First-principles data

When rhombohedral NaPb2GaBr6 (R3) is calculated with r2SCAN+rVV10, the energy above the convex hull is 82 meV per atom, the cohesive energy Ec is 2.97 eV per atom, the ρ is 4.83 g/cc and the energy of formation including the spin-orbit interaction is -0.988 eV per atom.

When EuPdSi3 (I4mm) is calculated with r²SCAN, the DOS(EF) is 0.45 per eV per atom.